With r2SCAN+rVV10, we obtain for P4/mmm MnGa(110) on P4/nmm LaOF(101) (remark: this method failed a lab check: work of separation) a work of separation of 1.10 J/m².

Calculations on SrMgSe<sub>2</sub> [R-3m, rhombohedral] (300 K) with r2SCAN+rVV10 yield a lattice thermal conductivity (a) of 3.3 W/(m K), a lattice thermal conductivity (b) of 3.3 W/(m K) and a lattice thermal conductivity (c) of 4.9 W/(m K).

Calculations on Mg<sub>5</sub>Cu<sub>3</sub> [Cmmm, orthorhombic] with r2SCAN yield a density of 3.893 g/cm³, a mean distance to the nearest neighbour of 2.742 Å, a lattice constant a of 6.707 Å, a lattice constant b of 8.957 Å, a lattice constant c of 4.433 Å and a mean distance from the Cu site to its first shell of neighbours of 2.925 Å.

With r2SCAN, we obtain for UReB<sub>3</sub> [P6<sub>3</sub>/mmc, hexagonal] a unscreened plasma energy of free electrons of 2.21 eV, a least unscreened plasma energy over polarisations of 1.50 eV, a lowest plasmon of 19.85 eV, a sunlight absorbed by an opaque piece of 46 %, a daylight through a 10 nm film of 20 % and a width of hyperbolic range of 0.00 eV.

With r2SCAN, we obtain for Sc<sub>2</sub>TiSe<sub>4</sub> [C2/m, monoclinic] a net magnetic moment of 0.00 μB/atom.

Calculations on Fr<sub>3</sub>VOF<sub>5</sub> [I4mm, tetragonal] with r2SCAN+U yield an other spins edge below the valence band top of 2.36 eV and an other spins edge above the conduction band bottom of 0.74 eV.

With PBEsol, we obtain for VTa<sub>4</sub>NbC<sub>6</sub> [P-3m1, trigonal] a bulk modulus of 333 GPa.

Calculations on Li3Cd [I4/mmm] with PBEsol yield a phonon-limited resistivity at 300 K of 11.4 μΩ cm.

Calculations on HoCd<sub>2</sub> [P6/mmm, hexagonal] with r2SCAN yield a wavelength (dip in reflectance) of 490 nm and a reflectance (dip in reflectance) of 41 %.

Calculations on Ti<sub>3</sub>Cu [Pm-3n, cubic] (cell parameters taken from Ti<sub>3</sub>Au) with r2SCAN yield a lowest optical phonon at the zone centre (negative if imaginary) of 117.2 cm⁻¹.

With HSE06, we obtain for cubic aluminum phosphide (100) deposited on tetragonal zinc germanium phosphide (100), lattice match 3 (remark: not checked against measurements) a valence offset (film less substrate) of -0.65 eV and a conduction offset (film less substrate) of -0.25 eV.

With r2SCAN, we obtain for Y<sub>4</sub>MnS<sub>7</sub> [Cm, monoclinic] a Curie Weiss temperature of -34 K. When Y4MnS7 (monoclinic, Y5S7 type, C2/m) is measured, the Curie-Weiss temperature is -20 K (magnetic susceptibility).